DFT results

| Compound | Symmetry | Functional | Cohesive energy E_c including the spin-orbit interaction [eV atom⁻¹] |
|---|---|---|---|
| La3WO6(BO3) | P63 | r2SCAN | 6.95 |
| post-perovskite IrCaO₃ | - | r2SCAN | 5.32 |
| lithium hafnium sulfide Li₄Hf₃S₈ | R-3m | r2SCAN | 4.91 |